Calculated properties

According to DFT (r2SCAN), the (111) surface of RhInSb [F-43m] (remark: on the In side of (111), O next to In and Rh, H to Rh) has an energy of H2O's fragments side by side in r2SCAN of -0.39 eV.